[r2SCAN] orthorhombic Cu2ZnGeTe4 (Ama2): lattice constant a = 8.528 Å, cell parameter along the b axis = 8.531 Å, unit-cell edge length c = 11.97 Å, ρ = 5.917 g/cm3, mean nearest-neighbour distance = 2.577 Å, shortest Zn–neighbor distance in the first coordination shell = 2.622 Å; vs expt.: Cu2ZnGeTe4 (stannite, I-42m): density = 6.067 g/cm³ (300 K, X-ray)
[r2SCAN] monoclinic AgCuNiSn (P2_1/m): lattice constant a = 5.346 Å, cell parameter along the b axis = 4.345 Å, unit-cell edge length c = 5.530 Å, ρ = 9.620 g/cm3, mean nearest-neighbour distance = 2.585 Å, cell angle beta (conventional cell) = 110.4 °